{"compound": "Pt3In8Ga", "space_group": "Pm-3m", "system": "neutral In-on-Pt antisite, 24-atom cell, from the pure elements", "method": "r²SCAN", "ΔEf [eV]": 2.20}
{"compound": "Y2AgZn4Al3", "space_group": "P-4m2, #115", "system": "neutral zinc vacancy defect (Vac_{Zn}) (site 3 of 3), 30-atom supercell, referenced to the pure elements", "method": "HSE", "remark": "doubtful: it includes the strain energy of another functional's geometry", "ΔEf [eV]": 0.79}
{"compound": "Ca3Ag8Ga", "space_group": "Cm, #8", "system": "neutral calcium vacancy defect (Vac_{Ca}) (next to 12 Ag, 3 Ca and 1 Ga), 36-atom supercell, referenced to the pure elements", "method": "r²SCAN", "ΔEf [eV]": 1.53}
{"compound": "In4Al4PAs7", "space_group": "R3m, #160", "system": "neutral arsenic vacancy defect (Vac_{As}) (site 5 of 7), 48-atom supercell, referenced to the pure elements", "method": "HSE", "remark": "doubtful: it includes the strain energy of another functional's geometry", "ΔEf [eV]": 2.93}
{"compound": "Ga5Al3P2As6", "space_group": "Pm, #6", "system": "neutral arsenic-on-phosphorus antisite (As_{P}) (next to 1 Al and 3 Ga), 32-atom supercell, referenced to the pure elements", "method": "PET-OMat-S+D3(BJ) (machine-learned potential)", "ΔEf [eV]": 0.24}
{"compound": "InGa5P4As2", "space_group": "Pm", "system": "neutral Ga vacancy (site 1 of 5), 24-atom cell, from the pure elements", "method": "AM05", "remark": "doubtful: it includes the strain energy of another functional's geometry", "ΔEf [eV]": 3.71}
{"compound": "Zn2SeTe", "space_group": "P3m1", "system": "neutral Te-on-Se antisite, 36-atom cell, from the pure elements", "method": "HSE", "ΔEf [eV]": 0.44}
{"compound": "Al3V3O8", "space_group": "R3m, #160", "system": "neutral oxygen vacancy defect (Va_{O}), at the O-rich extreme", "method": "r²SCAN", "ΔEf [eV]": 6.00}
{"compound": "Ti2PtNiAl2", "space_group": "P-6m2, #187", "system": "neutral titanium-on-platinum antisite (Ti_{Pt}), 36-atom supercell, referenced to the pure elements", "method": "r²SCAN", "remark": "doubtful", "ΔEf [eV]": 2.25}
{"compound": "V2B3", "space_group": "Cmcm, #63", "system": "neutral boron vacancy defect (Va_{B}), Wyckoff position 4c at (0, 0.48, 0.25), B-rich limit", "method": "r²SCAN", "ΔEf [eV]": 1.23}
{"compound": "MgLa2Y", "space_group": "C2/m", "system": "neutral Mg-on-Y antisite, 32-atom cell, from the pure elements", "method": "MACE-MPA-0 (machine-learned potential)", "ΔEf [eV]": 0.00}
{"compound": "La2Cu3ZnAl4", "space_group": "P-4m2, #115", "system": "neutral copper-on-aluminum antisite (Cu_{Al}) (site 1 of 3), 30-atom supercell, referenced to the pure elements", "method": "HSE", "remark": "doubtful: it includes the strain energy of another functional's geometry", "ΔEf [eV]": 1.11}
{"compound": "Sn6Ge3Si", "space_group": "Cm", "system": "neutral Sn vacancy (site 3 of 6), 30-atom cell, from the pure elements", "method": "SCAN+rVV10", "remark": "doubtful: it includes the strain energy of another functional's geometry", "ΔEf [eV]": 1.48}
{"compound": "FePO4-II", "system": "neutral iron vacancy defect (Vac_{Fe}), at the Fe-rich extreme", "method": "r²SCAN+U", "ΔEf [eV]": 8.58}
{"compound": "Y4ZnN3", "space_group": "P63/mmc", "system": "neutral Y-on-Zn antisite, 48-atom cell, from the pure elements", "method": "r²SCAN", "ΔEf [eV]": 1.09}
{"compound": "Ta3Mo", "space_group": "Immm, #71", "system": "neutral molybdenum vacancy defect (Vac_{Mo}), 36-atom supercell, Ta-rich conditions", "method": "SOGGA", "remark": "doubtful: it includes the strain energy of another functional's geometry", "ΔEf [eV]": 3.37}